Task: estimate the r²SCAN result for CrMn2Co (space group P4/mmm).
Answer: Cr 3d partial density of states at the Fermi level per eV per Cr atom 0.28, Mn 3d partial density of states at the Fermi level per eV per Mn atom 0.14 and Co 3d partial density of states at the Fermi level per eV per Co atom 0.094

Q: What does r²SCAN give for HfRh4Zn2In (space group P4/mmm)?
A: The mean interband ε″ (800–2500 nm) is 25.

Task: estimate the r²SCAN result for Ca2MnIr4P3 (space group P-4m2).
Answer: theoretical Eg^SOC 0.00 eV

Task: estimate the rMS-RPBEl result for HfZr4Hg (space group P4/mmm).
Answer: V/N 22.4 A^3/atom